{"formula": "manganese fluoride MnF3", "sg": "C2/c", "xc": "HSE", "band gap by HSE06 [eV]": 2.29}
{"formula": "UPuCl8", "sg": "I-4", "xc": "HSE", "band gap by HSE06 [eV]": 1.57}
{"formula": "K2FeIO6", "sg": "Fm-3m", "xc": "HSE", "band gap by HSE06 [eV]": 2.38}
{"formula": "copper vanadium selenide CuVSe2", "sg": "I-42d", "xc": "HSE", "band gap by HSE06 [eV]": 1.12}